DFT results

CoIrS₄ (space group P2₁/c, #14) | r2SCAN meta-GGA | 44 component of the elastic stiffness tensor in Voigt notation 86.0 GPa | 55 component of the elastic stiffness tensor in Voigt notation 78.6 GPa | 66 component of the elastic stiffness tensor in Voigt notation 78.1 GPa | 15 component of the elastic stiffness tensor in Voigt notation 16.7 GPa | 25 component of the elastic stiffness tensor in Voigt notation -4.0 GPa | 35 component of the elastic stiffness tensor in Voigt notation -14.9 GPa